Compound, Symmetry, Functional, Result
TaMoTiO6, P-31c, PBEsol, cell volume (18 atoms) 197.9 Å³
Mn2Ti4C, Fd-3m, r2SCAN, unit-cell volume 1568 Å³; number of formula units Z 16
Mo3SnS6Te2, P3m1, rVV10, volume of the conventional unit cell 257.6 Å³; number of atoms in the cell 12
ZnCu2MgO4, Pmmm, MACE-MPA-0 (machine-learned potential), unit-cell volume (8 atoms) 77.84 Å³
Ga2Mg2S2Se3, P-3m1, r2SCAN+rVV10, cell volume (Z = 1) 197.9 Å³
BaGaBO3F2, P63/m, r2SCAN+rVV10, cell volume V 195.2 Å³; number of formula units Z 2; volume per atom 12.20 Å³
Ba5Bi3O11, Amm2, r2SCAN, cell volume (38 atoms) 701.9 Å³; volume per atom 18.47 Å³
RuLu2, I4/mmm, r2SCAN, volume of the unit cell 136.9 Å³; number of formula units Z 2